First-principles data

SevenNet-l3i5 (machine-learned potential) run on Ti3SiC4 (P-43m, #215) finished: volume of the unit cell = 101.2 Å³, number of atoms in the cell = 8
GGA-PBEsol run on GaTa2Hf3C2 (Cm, #8) finished: cell volume (Z = 2) = 251.0 Å³, volume per atom = 15.68 Å³